DFT results

With r2SCAN+rVV10, we obtain for indium oxyfluoride [P2_1/m, no. 11] a unit cell volume (Z = 2) of 74.94 Å³. Calculations on Ba2ZrTiO6 [P4/mmm, no. 123] with CHGNet 0.3.0+D3(BJ) (machine-learned potential) yield a unit cell volume (10 atoms) of 140.3 Å³.